PET-OMat-S+D3(BJ) (machine-learned potential) run on orthorhombic In2Ga3As4Sb [No. 44] finished: unit cell volume = 525.5 Å³, number of formula units Z = 2